First-principles data

When the 197Au Mössbauer spectrum of LaPt4Au (F-43m) is calculated with r2SCAN, the Au quadrupole splitting is 0.00 mm/s.
We ran r2SCAN on NpBC (Cmcm) and found that its ρ is 11.46 g/cc, its decomposition energy ΔEd (compound minus competing phases) is -27 meV per atom, its cohesive energy is 6.53 eV atom⁻¹ and its Fermi-level density of states is 0.26 per eV per atom.
When YPdGe2 (Cmcm) is calculated with r2SCAN, the number of 4d electrons per yttrium atom in filled states is 2.0, the occupied Y 4d band center relative to the Fermi level is -2.60 eV, the number of 4d electrons per palladium atom in filled states is 9.2, the occupied Pd 4d band center relative to the Fermi level is -3.95 eV, the number of 4s electrons per germanium atom in filled states is 1.4 and the occupied Ge 4s band center relative to the Fermi level is -9.00 eV.
When BaSiAs2 (I-42d) is calculated with r2SCAN+rVV10, the average Bader volume of Ba is 27.8 Å³, the average Bader volume of Si is 14.3 Å³ and the average Bader volume of As is 32.4 Å³.
We ran r2SCAN+rVV10 with HSE06 band edges on a vanadium substitutional on Mg in ordered Mg0.5Zn0.5Se (Cm) (site 2a at 0.25 0 0.74) and found that its charge-state transition level (0/+1) referenced to the VBM is 1.73 eV and its charge-state transition level (0/+1) under the CBM is 1.26 eV.
When NbMoPd (P4/nmm) is calculated with PBEsol, the formation energy per atom is -0.20 eV atom⁻¹.
When interstitial S in CdS (P63mc) (in the growth that favours it most) is calculated with r2SCAN+rVV10 with HSE06 band edges, the formation energy E_f of the defect with charge +2 for a Fermi level at the top of the valence band is 0.73 eV, the formation energy E_f of the defect with charge +1 for a Fermi level at the top of the valence band is 0.97 eV, the formation energy E_f of the defect with charge 0 for a Fermi level at the top of the valence band is 1.51 eV and the formation energy E_f of the defect with charge -2 for a Fermi level at the top of the valence band is 5.99 eV.
When Mn3Po2Te (Pmmn) is calculated with r2SCANh, the r2SCANh band gap is 1.87 eV and the difference between the direct and fundamental band gaps (r2SCANh) is 0.29 eV.
We ran r2SCAN on Ta4Nb2C3As3 (C2/c) and found that its tantalum 5d density of states at the Fermi energy per eV per tantalum atom is 0.42, its niobium 4d density of states at the Fermi energy per eV per niobium atom is 0.54, its carbon 2p density of states at the Fermi energy per eV per carbon atom is 0.074, its arsenic 4s density of states at the Fermi energy per eV per arsenic atom is 0.014 and its arsenic 4p density of states at the Fermi energy per eV per arsenic atom is 0.15.
We ran PET-MAD-S 1.6 (machine-learned potential) on a Pb substitutional on In (site 2 of 2) in CdIn2Se4 (Fmm2) (1 in 8) and found that its substitution energy E_sub is 1.46 eV.
When the Te vacancy in ZnBeTe2 (Pmn2_1) (site 2a at 0 0.1 0.38) is calculated with HSE06 (remark: further charges may be stable), the charge-state transition level (0/+2) referenced to the VBM is 0.50 eV, the charge-state transition level (0/+2) under the CBM is 2.07 eV, the charge-state transition level (-2/0) referenced to the VBM is 1.71 eV and the charge-state transition level (-2/0) under the CBM is 0.86 eV.
We ran HSE06 on Y3CoO6 (R-3) and found that its theoretical direct gap Eg^dir is 4.51 eV.